Formula, Symmetry, Functional, Cell volume (Z = 2) [Å³]
MnTi₂N₃, "P3̄m1, trigonal", r2SCAN, 114.0